Crystal & Space group & System & experiment & Method & Remark & Result \\
\hline
ZrAsSe & P4/nmm & - & - & r²SCAN & - & crystallographic density D_x 6.83 g/cm3; signed distance to the hull of all other phases (positive above) 89 meV per atom; cohesive energy (E_coh) 4.89 eV/atom; Fermi-level density of states 0.36 per eV per atom \\
ScAuSi & F-43m & - & - & DFT-LDA & - & calculated electronic band gap 0.47 eV \\
iron sesquioxide & C2/c & - & Fe2O3 (R-3c): formation enthalpy -824.2 kJ/mol & r2SCAN+U & - & ΔE_f -1.61 eV/atom \\
B2 cobalt monoaluminide & - & at p = 3 GPa & - & DFT-LDA & without LO-TO splitting & highest optical phonon frequency at Γ 356 1/cm \\
Na2ReP2 & Ibam & - & - & r2SCAN+rVV10 & - & ΔE_f -0.43 eV/atom \\
thorium mercury carbide (Th3HgC) & Pm-3m & - & - & r²SCAN & - & mean atomic volume 26.1 Å³ per atom \\
rock-salt sodium fluoride & Fm-3m & uniaxial strain ε = -3% along [110] & - & PBE+D3 & - & effective mass of electrons 0.56 m₀ \\
stannic sulfide & I-42d & - & - & GGA-PBEsol & - & hole effective mass m_h* harmonically averaged over directions 0.560 m₀ \\
Co3SiGe & P-6m2 & 1/1 SL & - & r2SCAN+rVV10 & doubtful: it includes the strain energy of another functional's geometry & ΔE_f -0.10 eV/atom \\
rubidium beryllium titanium oxide (Rb2BeTiO4) & Cm & - & - & r2SCAN+rVV10 & - & crystallographic density D_x 4.07 g/cm3; cohesive energy (E_coh) 5.45 eV/atom \\
ordered AlSb0.75P0.25 & P-43m & - & - & PET-OMAD-S (machine-learned potential) & - & VRH shear modulus G 29.59 GPa; aggregate Young's modulus Y (VRH) 75.75 GPa; highest zone-center phonon frequency of the computed cell 361.4 1/cm; E_mix (ref. AlSb and AlP, both F-43m) 39.78 meV per atom; Voigt-Reuss-Hill Poisson ratio ν_VRH 0.280; empirically predicted hardness H_V 4.468 GPa \\
nickel manganese iodide (Ni2MnI2) & P-3m1 & - & - & r2SCAN+rVV10 & - & maximum on-site magnetic moment 3.90 μB; μ_0M_s 0.00 T; energy by which FM order is favored over the best competing order -1 meV per magnetic atom \\
intermetallic SrMgCd3 & I-4m2 & - & - & r2SCAN, for the best-conducting or the mean polarisation & - & lowest plasmon energy ħω_p (highest-conductivity or averaged polarization) 8.43 eV \\
Co2TeO6 & P4_2/mnm & - & - & r2SCAN+U+rVV10 & - & ΔE_f -1.18 eV/atom \\
InZr2C MAX phase & P6_3/mmc & - & - & r2SCAN+rVV10 & - & calculated electronic band gap 0.00 eV \\
AlAgSiS4 & I-4 & - & - & GGA-PBE & - & mean atomic volume 21.9 Å³ per atom \\